Computed values

| compound | space group | theory | result |
|---|---|---|---|
| GaAl₂P₂As | Imm2 | GGA-PBE | volume of the unit cell 262.7 Å³; number of atoms in the cell 12 |
| Mn2Fe2Co | Fmmm | MEAM (force field) | unit-cell volume (Z = 4) 234.3 Å³; volume per atom 11.72 Å³ |
| Ca₂Rh₃Sb | R-3m | r²SCAN | conventional cell volume (hexagonal axes, 18 atoms) 342.5 Å³ |
| Ge₂N₂O | Cmc2₁ | GGA-PBE | conventional cell volume (20 atoms) 285.2 Å³ |
| Ba₃Pd₆P₃Sb₂As | Cm | GGA-PBEsol | unit cell volume (Z = 2) 658.4 Å³; volume per atom 21.95 Å³ |
| ordered Hf₀.₅Ti₀.₅Se₂ | P2/m | optB86b-vdW | cell volume (6 atoms) 139.1 Å³; volume per atom 23.19 Å³ |
| La₂Pd₆Zn | P-3m1 | r²SCAN | unit cell volume (9 atoms) 170.3 Å³; volume per atom 18.92 Å³ |
| Pb₂SSe | P3m1 | GGA-PBEsol | unit cell volume 109.6 Å³; number of formula units Z 1 |
| RuSn₂ | I4/mcm | r²SCAN | unit cell volume (12 atoms) 234.9 Å³ |
| Sr₂HfTcO₆ | Fm-3m | r²SCAN | unit cell volume 528.0 Å³; number of atoms in the cell 40; volume per atom 13.20 Å³ |
| BaSnS₂ | P2₁/c | r²SCAN | unit cell volume 474.6 Å³; number of atoms in the cell 16 |
| NaAsF₆ | Cm | r²SCAN | volume of the unit cell 247.2 Å³; number of atoms in the cell 16 |
| Mg₂HfTiO₆ | P4/mmm | GGA-PBEsol | unit-cell volume 121.5 Å³; number of formula units Z 1 |
| AgAs₂O₆ | C2/m | r²SCAN | conventional cell volume (Z = 2) 197.8 Å³; volume per atom 10.99 Å³ |
| Pt3B2 | R-3c | vdW-DF-C09 | unit-cell volume (hexagonal axes, 30 atoms) 366.0 Å³; volume per atom 12.20 Å³ |
| WMoC | I-4m2 | GGA-PBE | cell volume V 149.3 Å³; number of formula units Z 4 |
| NaAu₄Al₄ | I422 | r²SCAN | volume of the unit cell (18 atoms) 367.9 Å³ |
| YGa | Cmcm | r²SCAN | cell volume (8 atoms) 191.2 Å³ |
| Sr24NbV15O64 | R3m | r²SCAN | volume of the unit cell (hexagonal axes) 4415 Å³; number of atoms in the cell 312 |
| Cu₂ZnSnSSe₃ | Cm | PBE+D3 | unit-cell volume 358.3 Å³; number of formula units Z 2; volume per atom 22.39 Å³ |
| HfTa2W4 | P1 | r²SCAN | conventional cell volume (Z = 11) 1350 Å³ |
| InAlGa₂O₆ | R3 | GGA-PBE | volume of the conventional unit cell (hexagonal axes) 314.2 Å³; number of formula units Z 3 |
| BaSrMgTe₃ | Cmcm | GGA-PBEsol | unit cell volume (Z = 4) 848.8 Å³; volume per atom 35.36 Å³ |
| RbWAs2F | P4/mmm | optB86b-vdW | volume of the conventional unit cell 107.5 Å³; number of formula units Z 1 |
| PdTe₂ | P-3m1 | HSE | volume of the unit cell 73.33 Å³; number of atoms in the cell 3 |
| Sc₂InN₃ | P-3m1 | r²SCAN | volume of the unit cell 70.75 Å³; number of formula units Z 1 |
| Nb₃WS₆ | R3 | PET-OMAD-S (machine-learned potential) | unit cell volume (hexagonal axes) 514.0 Å³; number of formula units Z 3 |
| Ga₅NPAs₃ | Imm2 | GFN1-xTB (tight binding) | volume of the unit cell (Z = 2) 421.0 Å³ |
| SrNiAgZn2 | Cmcm | MACE-MPA-0 (machine-learned potential) | unit cell volume 409.0 Å³; number of formula units Z 4; volume per atom 20.45 Å³ |
| TaOsIrSi | P6₃mc | r²SCAN | volume of the conventional unit cell (8 atoms) 122.6 Å³ |
| CaSnN₂ | R-3m | r2SCAN+rVV10 | unit-cell volume (hexagonal axes, Z = 3) 155.5 Å³; volume per atom 12.96 Å³ |
| CaRh₂O₄ | Fd-3m | GGA-PBE | unit cell volume (Z = 8) 715.7 Å³; volume per atom 12.78 Å³ |